DFT results

formula, symmetry, system, functional, lowest zone-centre optic mode frequency (negative when imaginary) [cm⁻¹]
PdY, Cmcm, +1.2% [010] uniaxial strain, HSE03, 89.97
CaAu2, Imma, -, DFT (PBEsol), 41.84